formula	symmetry	functional	result
orthorhombic PbSi5C6	No. 21	r²SCAN	minimum optical phonon frequency ω_min at the Γ point (imaginary modes negative) 164.1 cm-1; orientation-averaged linear thermal expansion coefficient αL(300 K) 2.863 ppm/°C; Grüneisen parameter at 300 K 0.815; molar heat capacity at constant pressure and 300 K 175.7 J/(mol K); standard entropy at 298.15 K 129.2 J/(mol K)
cubic Ru2NbTi	No. 225	PET-OMAD-S (machine-learned potential)	minimum optical phonon frequency ω_min at the Γ point (imaginary modes negative) 180.2 cm-1; orientation-averaged linear thermal expansion coefficient αL(300 K) 7.522 ppm/°C; Grüneisen parameter at 300 K 1.935; molar heat capacity at constant pressure and 300 K 94.92 J/(mol K); standard entropy at 298.15 K 124.56 J/(mol K)
Mg3Sr	Fm-3m	PET-OMAD-S (machine-learned potential)	minimum optical phonon frequency ω_min at the Γ point (imaginary modes negative) 152.5 cm-1; orientation-averaged linear thermal expansion coefficient αL(300 K) 28.64 ppm/°C; Grüneisen parameter at 300 K 1.624; molar heat capacity at constant pressure and 300 K 99.64 J/(mol K); standard entropy at 298.15 K 151.32 J/(mol K)
hexagonal TaHfB4	No. 191	r²SCAN	minimum optical phonon frequency ω_min at the Γ point (imaginary modes negative) 143.0 cm-1; orientation-averaged linear thermal expansion coefficient αL(300 K) 5.338 ppm/°C; Grüneisen parameter at 300 K 1.609; molar heat capacity at constant pressure and 300 K 98.70 J/(mol K); standard entropy at 298.15 K 88.08 J/(mol K)
orthorhombic MoNb	No. 74	r²SCAN	minimum optical phonon frequency ω_min at the Γ point (imaginary modes negative) 183.4 cm-1; orientation-averaged linear thermal expansion coefficient αL(300 K) 5.568 ppm/°C; Grüneisen parameter at 300 K 1.590; molar heat capacity at constant pressure and 300 K 47.58 J/(mol K); standard entropy at 298.15 K 58.44 J/(mol K)
GaAlAs2	P21/m	PET-OMAD-S (machine-learned potential)	minimum optical phonon frequency ω_min at the Γ point (imaginary modes negative) 34.52 cm-1; orientation-averaged linear thermal expansion coefficient αL(300 K) 5.038 ppm/°C; Grüneisen parameter at 300 K 0.555; molar heat capacity at constant pressure and 300 K 91.88 J/(mol K); standard entropy at 298.15 K 128.48 J/(mol K)
full-Heusler AuBa2Sb	-	PET-OMAD-S (machine-learned potential)	minimum optical phonon frequency ω_min at the Γ point (imaginary modes negative) 35.19 cm-1; orientation-averaged linear thermal expansion coefficient αL(300 K) 23.43 ppm/°C; Grüneisen parameter at 300 K 2.017; molar heat capacity at constant pressure and 300 K 103.00 J/(mol K); standard entropy at 298.15 K 228.48 J/(mol K)
TaPt	P4/mmm	PET-OMAD-S (machine-learned potential)	minimum optical phonon frequency ω_min at the Γ point (imaginary modes negative) 112.6 cm-1; orientation-averaged linear thermal expansion coefficient αL(300 K) 7.694 ppm/°C; linear thermal expansivity normal to the c-axis at 300 K 13.06 ppm/°C; αc at 300 K -3.032 ppm/°C; Grüneisen parameter at 300 K 2.153; molar heat capacity at constant pressure and 300 K 48.96 J/(mol K)
rhombohedral ordered Ba0.5Ca0.5Te	No. 166	GGA-PBEsol	minimum optical phonon frequency ω_min at the Γ point (imaginary modes negative) 85.16 cm-1; orientation-averaged linear thermal expansion coefficient αL(300 K) 15.01 ppm/°C; Grüneisen parameter at 300 K 1.452; molar heat capacity at constant pressure and 300 K 49.74 J/(mol K); standard entropy at 298.15 K 90.68 J/(mol K)
InGaAl2P4	P-4m2	GGA-PBEsol	minimum optical phonon frequency ω_min at the Γ point (imaginary modes negative) 68.16 cm-1; orientation-averaged linear thermal expansion coefficient αL(300 K) 3.795 ppm/°C; Grüneisen parameter at 300 K 0.556; molar heat capacity at constant pressure and 300 K 172.00 J/(mol K); standard entropy at 298.15 K 202.32 J/(mol K)
tetragonal ordered MgSe0.5Te0.5	No. 122	GGA-PBEsol	minimum optical phonon frequency ω_min at the Γ point (imaginary modes negative) 58.60 cm-1; orientation-averaged linear thermal expansion coefficient αL(300 K) 3.660 ppm/°C; Grüneisen parameter at 300 K 0.351; molar heat capacity at constant pressure and 300 K 46.56 J/(mol K); standard entropy at 298.15 K 72.40 J/(mol K)
trigonal MgCd2S2Te	No. 156	PET-OMAD-S (machine-learned potential)	minimum optical phonon frequency ω_min at the Γ point (imaginary modes negative) 34.03 cm-1; orientation-averaged linear thermal expansion coefficient αL(300 K) 5.005 ppm/°C; Grüneisen parameter at 300 K 0.514; molar heat capacity at constant pressure and 300 K 140.64 J/(mol K); standard entropy at 298.15 K 225.60 J/(mol K)